Computed values

Within HSE06 + SOC, p-type transport in NaAlPO4F (C2/c, #15) is found to have a S (600 K, doping 1e+18 cm⁻³) of 766 μV K⁻¹, a S (600 K, doping 1e+19 cm⁻³) of 567 μV K⁻¹, a S (600 K, doping 1e+20 cm⁻³) of 370 μV K⁻¹ and a S (600 K, doping 1e+21 cm⁻³) of 182 μV K⁻¹.